Calculated properties

PS$_4$Si$_3$Y$_8$ (R$\bar{3}$m) by DFT (r2SCAN) -> formation energy -1.74 eV/atom
BaNiS$_2$ (P4/nmm) by DFT (r2SCAN) -> resistivity times mean free path along worst axis 123 ×10⁻¹⁶ Ω m²
K2LaPuSe4 (P2/m) by r²SCAN+rVV10 -> electron mass (along b) 7.0 m_e, electron mass (at 5° from a) 9.4 m_e, electron mass (at 5° from the normal to the ab plane) 48 m_e
Mn$_3$O$_8$Ta$_2$ (I4$_1$/a) by r²SCAN+U -> electron density of states mass 13 m_e, effective density of conduction states at 300 K 1.1e+21 per cm³, distance to the next conduction band of its spin 0.10 eV, hole density of states mass 19 m_e, effective density of valence states at 300 K 2.1e+21 per cm³, distance to the next valence band of its spin 0.16 eV